Compound & Symmetry & Theory & Result \\
\hline
Rb$_{2}$KNa$_{3}$F$_{6}$ & C2, #5 & PET-MAD-S 1.6 (machine-learned potential) & volume of the conventional unit cell 413.7 Å³; number of atoms in the cell 24 \\
niggliite (PtSn) & - & SCAN & cell volume (4 atoms) 79.32 Å³ \\
HfZrTi$_{2}$O$_{8}$ & I-4, #82 & DFT-PBEsol & cell volume 252.7 Å³; number of formula units Z 2; volume per atom 10.53 Å³ \\
Hf2SiGe & Amm2 & optB88-vdW & volume of the unit cell (8 atoms) 143.0 Å³; volume per atom 17.88 Å³ \\
V$_{2}$Ni$_{3}$Si & P6$_{3}$/mmc, #194 & DFT-r2SCAN & unit cell volume 140.0 Å³; number of atoms in the cell 12 \\
Mg$_{2}$Ni$_{3}$Bi & P-3m1, #164 & DFT-r2SCAN & volume of the unit cell (6 atoms) 89.64 Å³; volume per atom 14.94 Å³ \\
Cu$_{4}$TaW$_{3}$O$_{16}$ & P1, #1 & DFT-r2SCAN & unit cell volume (24 atoms) 261.4 Å³; volume per atom 10.89 Å³ \\
Fe$_{3}$CoPtNi$_{7}$ & Pmmm, #47 & MACE-MPA-0 (machine-learned potential) & unit-cell volume (Z = 1) 140.0 Å³ \\
RbAuBr$_{3}$ & C2/m, #12 & DFT-PBE & volume of the unit cell (20 atoms) 731.2 Å³ \\
zinc(II) selenide & P6$_{3}$/mmc, #194 & DFT-r2SCAN & unit-cell volume 75.84 Å³; number of formula units Z 2 \\
Ti & P6/mmm & PW91 & unit cell volume (3 atoms) 51.49 Å³ \\
LiVN2 & I-42d & DFT-r2SCAN & unit-cell volume (Z = 4) 179.8 Å³ \\
TiSnO$_{3}$ & R3m, #160 & r²SCANh & volume of the conventional unit cell (hexagonal axes) 187.9 Å³; number of atoms in the cell 15 \\
SrLa$_{3}$SbSe$_{4}$ & P4/nmm, #129 & DFT-r2SCAN & unit cell volume (Z = 2) 526.0 Å³; volume per atom 29.22 Å³ \\
Li2InAlS2Se2 & P1 & DFT-HSE06 & volume of the unit cell 183.4 Å³; number of formula units Z 1; volume per atom 22.93 Å³ \\
Rb$_{2}$CuAsSe$_{4}$ & Fddd, #70 & r²SCAN+rVV10 & volume of the unit cell 1878 Å³; number of formula units Z 8; volume per atom 29.35 Å³ \\